Li8Sb2O8(O2) (P-1) was studied in r2SCAN, where its unit-cell volume equals 188.2 Å³, its number of formula units Z equals 1 and its volume per atom equals 9.410 Å³.
cubic ZrO2 was studied in r2SCAN, where its cell volume V (Z = 4) equals 131.8 Å³ and its volume per atom equals 10.98 Å³.